Computed values

formula & theory & remark & thickness gain [Å] & excess energy per cation over the crystalline oxide [eV] \\
\hline
amorphous SiO$_{2}$/HfO$_{2}$ stack with an oxide layer whose cations are 75% tantalum and 25% strontium & r²SCAN & a learned potential made the glass & 3.09 & -0.347 \\
amorphous SiO$_{2}$/HfO$_{2}$ stack with an oxide layer whose cations are 50% polonium and 50% zirconium & r²SCAN & a learned potential made the glass & 2.88 & 0.107 \\